Simulation summary

According to r2SCAN+rVV10, monolayer PdS2 on Cu(100) has an unrelaxed W_sep of 1.293 J m⁻², an interface distance d of 2.052 Å, a contact work function of 4.603 eV and a sheet-induced vacuum level shift of 0.015 eV.
At the r2SCAN+rVV10 level, single-layer antimonene contacted by Ru(11-20) (remark: the sheet didn't stay whole) shows an unrelaxed W_sep of 4.49 J m⁻², an interface distance d of 1.66 Å, a contact work function of 4.47 eV and a sheet-induced vacuum level shift of -0.232 eV.
At the r2SCAN+rVV10 level, single-layer HfS2 contacted by Mo(110) (remark: the sheet didn't stay whole) shows an unrelaxed W_sep of 2.28 J m⁻², an interface distance d of 2.04 Å, a contact work function of 4.62 eV and a sheet-induced vacuum level shift of 0.268 eV.
According to r2SCAN+rVV10, single-layer WSi2N4 contacted by NiTe2 has an unrelaxed W_sep of 0.286 J m⁻², an interface distance d of 3.555 Å, a contact work function of 4.670 eV and a sheet-induced vacuum level shift of -0.234 eV.
At the r2SCAN+rVV10 level, single-layer HfS2 contacted by As(0001) shows an unrelaxed W_sep of 0.256 J m⁻², an interface distance d of 3.288 Å, a contact work function of 4.454 eV and a sheet-induced vacuum level shift of 0.656 eV.
According to r2SCAN+rVV10, monolayer GaSe on Mg(0001) has an unrelaxed W_sep of 0.218 J m⁻², an interface distance d of 3.58 Å, a contact work function of 3.89 eV and a sheet-induced vacuum level shift of 0.0216 eV.
At the r2SCAN+rVV10 level, single-layer WSe2 contacted by Cu(100) shows an unrelaxed W_sep of 0.855 J m⁻², an interface distance d of 2.48 Å, a contact work function of 4.661 eV and a sheet-induced vacuum level shift of -0.445 eV.
At the r2SCAN+rVV10 level, single-layer BiOI contacted by Ir(111) shows an unrelaxed W_sep of 0.541 J m⁻², an interface distance d of 2.83 Å, a contact work function of 5.63 eV and a sheet-induced vacuum level shift of -1.14 eV.
According to r2SCAN+rVV10, single-layer MoSSe (S side down) contacted by Ru(0001) has an unrelaxed W_sep of 1.680 J m⁻², an interface distance d of 2.238 Å, a contact work function of 5.153 eV and a sheet-induced vacuum level shift of -0.856 eV.
According to r2SCAN+rVV10, monolayer antimonene on Sc(0001) (remark: the sheet didn't stay whole) has an unrelaxed W_sep of 3.23 J m⁻², an interface distance d of 2.26 Å, a contact work function of 3.50 eV and a sheet-induced vacuum level shift of 0.792 eV.
At the r2SCAN+rVV10 level, monolayer WS2 on Pt(110) shows an unrelaxed W_sep of 1.650 J m⁻², an interface distance d of 2.192 Å, a contact work function of 5.409 eV and a sheet-induced vacuum level shift of -0.625 eV.
According to r2SCAN+rVV10, single-layer WS2 contacted by Ir(100) has an unrelaxed W_sep of 1.64 J m⁻², an interface distance d of 2.26 Å, a contact work function of 5.76 eV and a sheet-induced vacuum level shift of -1.05 eV.